RhCuTe4 [P2/m], P = 2 GPa; HSE06 hybrid DFT; lowest optical phonon at the zone centre (negative if imaginary) 66.10 cm⁻¹